Computed values

Compound & Symmetry & Functional & Result \\
\hline
rhombohedral PbK$_{2}$GeBr$_{6}$ & R3, No. 146 & r²SCAN+rVV10 & hole mass (in the ab plane) 0.27 m_e; hole mass (along c) 0.31 m_e \\
BaGa2Sb2O7 & R32 & DFT (r2SCAN) & hole mass (in the ab plane) 3.4 m_e; hole mass (along c) 1.0 m_e \\
α-lanthanum metaborate & - & DFT (r2SCAN) & hole mass (at 2° from the normal to the bc plane) 1.2 m_e; hole mass (along b) 7.8 m_e; hole mass (at 2° from c) 13 m_e \\
triclinic C$_{10}$H$_{8}$O$_{5}$ & P-1, No. 2 & r²SCAN+rVV10 & hole mass (along a) 7.6 m_e \\
K4Ge2O[B4O8(OH)]2 & C2/c & DFT (r2SCAN) & hole mass (along a) 10 m_e; hole mass (along b) 35 m_e \\
triclinic Eu$_{2}$SiO$_{7}$C & P-1, No. 2 & DFT (r2SCAN) & hole mass (at 23° from [1−11]) 4.6 m_e; hole mass (at 21° from [111]) 4.8 m_e; hole mass (at 7° from c) 10 m_e \\
Cu4GeS4 & P21/c & DFT (r2SCAN) & hole mass (along [10−1]) 0.52 m_e; hole mass (along b) 1.7 m_e; hole mass (along [101]) 2.0 m_e \\
monoclinic Ho$_{2}$Si$_{4}$CN$_{6}$ & P2$_{1}$/c, No. 14 & DFT (r2SCAN) & hole mass (at 4° from a) 1.5 m_e; hole mass (along b) 2.0 m_e; hole mass (at 4° from the normal to the ab plane) 11 m_e \\
orthorhombic Sn$_{3}$TiO$_{8}$ & Immm, No. 71 & DFT (r2SCAN) & hole mass (along b) 1.5 m_e; hole mass (along c) 1.6 m_e; hole mass (along a) 2.0 m_e \\
triclinic C$_{9}$H$_{9}$NO$_{2}$S & P-1, No. 2 & r²SCAN+rVV10 & hole mass (at 2° from a) 1.6 m_e; hole mass (at 6° from c) 34 m_e \\
monoclinic UCa$_{2}$Li$_{2}$S$_{6}$ & C2/m, No. 12 & DFT (r2SCAN) & hole mass (at 14° from [10−1]) 1.2 m_e; hole mass (along b) 2.5 m_e; hole mass (at 10° from [101]) 5.6 m_e \\
orthorhombic LiBC$_{4}$O$_{8}$ & Pnma, No. 62 & DFT (r2SCAN) & hole mass (along b) 11 m_e; hole mass (along a) 11 m_e; hole mass (along c) 42 m_e \\
Eu6Mg7H26 & C2/m & DFT (r2SCAN) & hole mass (along b) 7.3 m_e; hole mass (at 17° from a) 32 m_e \\
orthorhombic CH$_{5}$BN$_{2}$S & Pnma, No. 62 & r²SCAN+rVV10 & hole mass (along b) 1.8 m_e; hole mass (along c) 4.4 m_e; hole mass (along a) 7.9 m_e \\
orthorhombic TaAcCeN$_{4}$ & Cmcm, No. 63 & DFT (r2SCAN) & hole mass (along a) 0.21 m_e; hole mass (along c) 0.54 m_e; hole mass (along b) 2.4 m_e \\
monoclinic CaPH & P2$_{1}$/m, No. 11 & DFT (r2SCAN) & hole mass (along [10−1]) 0.44 m_e; hole mass (along b) 0.44 m_e; hole mass (at 22° from [101]) 0.52 m_e \\